Compound, Symmetry, System, Theory, Workfunction [eV], measured
Ti3Ru, Immm, (012) surface, DFT-r2SCAN, 3.58, -
tetragonal WSi2, I4/mmm, (103) slab, DFT-PBEsol, 4.60, WSi2 (I4/mmm): work function = 4.62 eV
HfTaCo, P4/mbm, "(332) surface, no spin", DFT-r2SCAN, 4.08, -
La6In2Sb, P-62m, "(10-10) surface, 15.1 Å film", DFT (LDA), 3.04, -